First-principles data

| Compound | Space group | Functional | Result |
|---|---|---|---|
| monoclinic BaSrMgGa2As4 | No. 8 | DFT-PBEsol | cell volume 437.3 Å³; number of formula units Z 2 |
| cubic Ba2TiHfO6 | No. 225 | MACE-MPA-0 (machine-learned potential) | cell volume V 558.4 Å³; number of formula units Z 4 |
| tetragonal Cu4HfTe4 | No. 121 | r2SCAN+rVV10 | unit cell volume (18 atoms) 435.8 Å³ |
| rhombohedral Zn2SiO4 | No. 148 | r2SCAN+D3 | volume of the conventional unit cell (hexagonal axes, Z = 18) 1551 Å³ |
| tetragonal Ba16Zr7RuO32 | No. 123 | r2SCAN0 | conventional cell volume (56 atoms) 925.1 Å³; volume per atom 16.52 Å³ |
| orthorhombic WIrPt | No. 44 | DFT-r2SCAN | volume of the conventional unit cell 89.70 Å³; number of atoms in the cell 6 |
| Sr2FeAlO5 | Ima2 | r2SCAN+U | unit cell volume 472.3 Å³; number of atoms in the cell 36 |
| tetragonal Pb4HgTe5 | No. 87 | r2SCAN+rVV10 | volume of the unit cell (Z = 2) 657.8 Å³ |
| orthorhombic InVO4 | No. 63 | DFT-r2SCAN | unit-cell volume 325.4 Å³; number of atoms in the cell 24 |
| monoclinic LaGaSi | No. 12 | MACE-MPA-0 (machine-learned potential) | unit cell volume 261.4 Å³; number of atoms in the cell 12; volume per atom 21.78 Å³ |
| tetragonal TaAu3 | No. 139 | SevenNet-l3i5 (machine-learned potential) | unit-cell volume 141.8 Å³; number of formula units Z 2 |
| Rh2P | Fm-3m | SevenNet-l3i5 (machine-learned potential) | volume of the conventional unit cell (12 atoms) 172.1 Å³; volume per atom 14.34 Å³ |
| orthorhombic VHf2NbO8 | No. 35 | DFT-PBEsol | conventional cell volume (Z = 2) 278.5 Å³ |
| monoclinic TiPt2IrSi4 | No. 6 | MACE-MPA-0 (machine-learned potential) | volume of the unit cell (8 atoms) 120.8 Å³ |
| rhombohedral Pt6In2Ga2B | No. 166 | DFT-r2SCAN | cell volume (hexagonal axes) 565.6 Å³; number of atoms in the cell 33 |
| orthorhombic KAs | No. 19 | r2SCAN+rVV10 | unit cell volume 487.7 Å³; number of atoms in the cell 16 |
| rhombohedral Sc4Zr3O12 | No. 148 | DFT-PBE | unit cell volume (hexagonal axes) 698.8 Å³; number of formula units Z 3 |
| orthorhombic ZrTaTi6Si8 | No. 25 | DFT-PBEsol | volume of the conventional unit cell (Z = 1) 235.7 Å³; volume per atom 14.73 Å³ |
| monoclinic Pd8Ag3 | No. 12 | DFT-PBEsol | unit cell volume (22 atoms) 331.2 Å³ |
| orthorhombic La2MgSnTe6 | No. 25 | r2SCAN+rVV10 | unit cell volume 2579 Å³; number of atoms in the cell 80 |
| defect chalcopyrite ZnAl2Se4 | - | DFT-HSE06 | volume of the conventional unit cell 341.3 Å³; number of atoms in the cell 14 |
| MgZn5Te6 | P-31m | r2SCAN+SOC | unit cell volume 290.8 Å³; number of atoms in the cell 12 |
| orthorhombic NaAgAs2 | No. 33 | DFT-r2SCAN | unit-cell volume 360.5 Å³; number of formula units Z 4 |
| cubic Cs3SO4Br | No. 215 | r2SCAN+rVV10 | volume of the conventional unit cell 268.2 Å³; number of formula units Z 1 |